Simulation summary

crystal, space group, system, method, remark, result
hcp Mg, -, +1.5% biaxial strain in the (0001) plane, DFT (PBE), -, density of states within about 0.2 eV of the Fermi energy 0.430 states/eV per atom; ⟨v_F⟩ 9.507 10⁵ m/s; polarization-averaged intraband plasma energy 7.828 eV; intraband plasma energy for polarisation parallel to the basal plane 7.668 eV; Drude plasma frequency for light polarized along c 8.138 eV; direction-averaged ρλ 9.462 10⁻¹⁶ Ω m²
Au2Na, Fd-3m, -, DFT-LDA, -, density of states within about 0.2 eV of the Fermi energy 0.223 states/eV per atom
AlBAs2, P-3m1, -, PBE+D4, -, density of states within about 0.2 eV of the Fermi energy 0.340 states/eV per atom
L12 Pd3Ti, -, -, DFT (PBEsol), doubtful, density of states within about 0.2 eV of the Fermi energy 0.314 states/eV per atom